Simulation summary

Within r²SCAN+rVV10, Cs3Eu2Cl9 in P-3m1 is found to have a depth of the opposite-spin VBM below the overall VBM of 0.27 eV and an opposite-spin conduction band edge above the CBM of 4.04 eV.
CaCu3Fe2O12Sb2 in Pn-3, cubic was studied in r²SCAN+U, where its depth of the opposite-spin VBM below the overall VBM equals 0.10 eV and its opposite-spin conduction band edge above the CBM equals 0.16 eV.
Within r²SCAN+U, Fe3O24P6SbV2 in R3, rhombohedral is found to have a depth of the opposite-spin VBM below the overall VBM of 0.27 eV and an opposite-spin conduction band edge above the CBM of 0.09 eV.
Within r²SCAN+U, Na2CuCoF6 in P21/c is found to have a depth of the opposite-spin VBM below the overall VBM of 0.68 eV and an opposite-spin conduction band edge above the CBM of 2.44 eV.